First-principles data

We ran MN12-SX on SrAg2PbCl6 in R-3 (+1.5% uniaxial strain along [1-100]) (remark: doubtful: the k-points may have missed a band edge, or a crossing of bands) and found that its calculated energy band gap is 4.58 eV.
When GeSi<sub>3</sub> in Cmcm, No. 63 is calculated with GW (G0W0 from HSE06), the calculated energy band gap is 1.16 eV.
When AuPt<sub>4</sub>La in F-43m, No. 216 is calculated with DFT-r2SCAN, the calculated energy band gap is 0.00 eV.
We ran DFT-HSE06 on FeSb<sub>2</sub>O<sub>3</sub>Br<sub>2</sub> in P-1, No. 2 and found that its calculated energy band gap is 2.86 eV.
When Li<sub>2</sub>PbF<sub>6</sub> (lithium hexafluoroplumbate(IV)) in P-31m, No. 162 is calculated with DFT-HSE06, the calculated energy band gap is 5.23 eV.
We ran HSE06+D3 on hexagonal lanthanum oxysulphide and found that its calculated energy band gap is 4.16 eV.
When FeCoPd6 in P4/mmm (-2.25% biaxial strain in the (001) plane) is calculated with HSE03, the calculated energy band gap is 0.00 eV.
When K4Er(P3O9)2Cl·3H2O in P63/m is calculated with DFT-HSE06 (remark: 4f levels left out), the calculated energy band gap is 6.49 eV.
We ran DFT-HSE06 on B33 NiTi in Cmcm and found that its calculated energy band gap is 0.00 eV. As measured, NiTi (phase not stated) has a band gap of 0 eV (metallic, no gap).
We ran DFT-HSE06 on Y<sub>6</sub>C<sub>2</sub>Se<sub>3</sub>S in C2/m, No. 12 and found that its calculated energy band gap is 0.00 eV.
We ran r2SCAN+U on WScO<sub>4</sub> in P2/c, No. 13 and found that its calculated energy band gap is 1.29 eV.
When La<sub>6</sub>Ge<sub>2</sub>BiTe<sub>3</sub> in C2/m, No. 12 is calculated with r2SCAN+rVV10, the calculated energy band gap is 0.00 eV.